With r2SCAN+rVV10, we obtain for 3R-TaSe₂ (R3m) a ΔEf of -0.94 eV atom⁻¹.
Calculations on In₂GaP₃ (Immm) with DFT (PBEsol) yield a ΔEf of -0.01 eV atom⁻¹.
With r2SCAN+rVV10, we obtain for PuMgSbI (R-3m) a ΔEf of -0.94 eV atom⁻¹.
With DFT (r2SCAN), we obtain for zinc blende HgSe a ΔEf of -0.25 eV atom⁻¹. Experimentally, it has a formation enthalpy of -59 kJ/mol (cubic).
Calculations on Ba2NiAgZn6 (Fm-3m) with DFT (r2SCAN) yield a ΔEf of -0.14 eV atom⁻¹.
Calculations on Ge3Se2Te (P21/m) with DFT (r2SCAN) yield a ΔEf of -0.09 eV atom⁻¹.
With DFT (r2SCAN), we obtain for ThNiAs (I4₁md) a ΔEf of -1.13 eV atom⁻¹.
With DFT (PBEsol), we obtain for FeCo₃Rh₄Si₄ (Pm) a ΔEf of -0.62 eV atom⁻¹.
With r2SCAN+U, we obtain for NiCr₁₅O₂₄ (R3) a ΔEf of -2.28 eV atom⁻¹.
Calculations on TiTaO4 (Pc) with r2SCAN+U yield a ΔEf of -3.23 eV atom⁻¹.
Calculations on Cu₂Mn₂O₇ (C2/c) with r2SCAN+U yield a ΔEf of -1.07 eV atom⁻¹.
With r2SCAN+rVV10, we obtain for KScSe4 (P4/nbm) a ΔEf of -1.23 eV atom⁻¹.
Calculations on C₁₄H₁₀O₅ (P-1) with r2SCAN+rVV10 yield a ΔEf of -0.32 eV atom⁻¹.
Calculations on CSe₂ (R-3c) with vdW-DF2 yield a ΔEf of 0.51 eV atom⁻¹.
With DFT (LDA), we obtain for W₃Sn (Pm-3n) a ΔEf of 0.31 eV atom⁻¹.
With HSEsol, we obtain for Zn₂TeS (I-42d) a ΔEf of -0.74 eV atom⁻¹.
Calculations on Ti₄C₂TeSe (P-6m2) with r2SCAN+rVV10 yield a ΔEf of -1.07 eV atom⁻¹.
With hybrid DFT (HSE06), we obtain for Mg₄Pt₂PdIn (R-3m) a ΔEf of -0.73 eV atom⁻¹.
Calculations on YIn₅ (Cmmm) with DFT (r2SCAN) yield a ΔEf of -0.28 eV atom⁻¹.
Calculations on LaInSe2 (Fd-3m) with r2SCAN+rVV10 yield a ΔEf of -1.52 eV atom⁻¹.
Calculations on HfZrTiSe₆ (P3m1) with HSE06+D3(BJ) yield a ΔEf of -1.43 eV atom⁻¹.
Calculations on Pb3Sn3Se4Te2 (C2/m) with DFT (PBEsol) yield a ΔEf of -0.42 eV atom⁻¹.
Calculations on Ba₂Fe₂O₅ (Imma) with r2SCAN+U yield a ΔEf of -2.34 eV atom⁻¹.
With r2SCAN+rVV10, we obtain for dittmarite-type KMgPO₄·H₂O a ΔEf of -2.27 eV atom⁻¹.
With DFT (r2SCAN), we obtain for PtGe₄ (P3₁21) a ΔEf of -0.05 eV atom⁻¹.
With vdW-DF3-opt2, we obtain for MgIn₄As₄Se (R3m) (remark: doubtful: it includes the strain energy of another functional's geometry) a ΔEf of -0.39 eV atom⁻¹.
Calculations on Fe₂Co₃Si (Cmmm) with DFT (r2SCAN) yield a ΔEf of -0.31 eV atom⁻¹.
With DFT (r2SCAN), we obtain for BiScF₆ (R-3) a ΔEf of -3.37 eV atom⁻¹.
Calculations on NaCa₃Mg₈P₇S (P3m1) with hybrid DFT (HSE06) yield a ΔEf of -1.06 eV atom⁻¹.
With r2SCAN+rVV10, we obtain for Ca₄S₃Cl₂ (C2/m) a ΔEf of -2.54 eV atom⁻¹.
Calculations on SrCu₂GeS₄ (I-42m) with r2SCAN+rVV10 yield a ΔEf of -0.91 eV atom⁻¹.
Calculations on Ti3Zr3VBi2 (P-62m) with PET-OMat-S (machine-learned potential) yield a ΔEf of -0.22 eV atom⁻¹.